Computed values

Ga3 Ir1 Nb12 in Pmmm by DFT (r2SCAN) → unit-cell volume 274.4 Å³, number of atoms in the cell 16